According to PBEsol with the coupling to phonons, YAg2In in Fm-3m has a Sommerfeld coefficient γ of 4.96 mJ/(mol K²).

At the PBEsol with the coupling to phonons level, Au2ThSi2 in I4/mmm shows a Sommerfeld coefficient γ of 5.38 mJ/(mol K²).

According to PBEsol with the coupling to phonons, ScTi3N4 in I4/mmm has a Sommerfeld coefficient γ of 9.93 mJ/(mol K²).

At the PBEsol with the coupling to phonons level, Pb4As3 in R-3m shows a Sommerfeld coefficient γ of 8.75 mJ/(mol K²).

According to PBEsol with the coupling to phonons, Pd4H3 in R-3m has a Sommerfeld coefficient γ of 6.13 mJ/(mol K²).

At the PBEsol with the coupling to phonons level, KNa in P63/mmc shows a Sommerfeld coefficient γ of 3.52 mJ/(mol K²).

At the PBEsol with the coupling to phonons level, InPb3 in R-3m shows a Sommerfeld coefficient γ of 10.09 mJ/(mol K²).

At the PBEsol with the coupling to phonons level, AlB2-type yttrium diboride shows a Sommerfeld coefficient γ of 3.16 mJ/(mol K²).

According to PBEsol with the coupling to phonons, antifluorite diiridium phosphide has a Sommerfeld coefficient γ of 2.29 mJ/(mol K²).

According to PBEsol with the coupling to phonons, Be4AgLi in F-43m has a Sommerfeld coefficient γ of 2.65 mJ/(mol K²).

At the PBEsol with the coupling to phonons level, CdNb2Ti in F-43m shows a Sommerfeld coefficient γ of 19.77 mJ/(mol K²).

At the PBEsol with the coupling to phonons level, Sr2Ba in P-3m1 shows a Sommerfeld coefficient γ of 12.05 mJ/(mol K²).